DFT results

According to r²SCAN+rVV10, Cu4BaS4 in P-3m1 has a unit-cell volume (9 atoms) of 161.5 Å³.
According to OFR2, PtIr2 in I4/mmm has a unit-cell volume of 86.94 Å³ and a number of formula units Z of 2.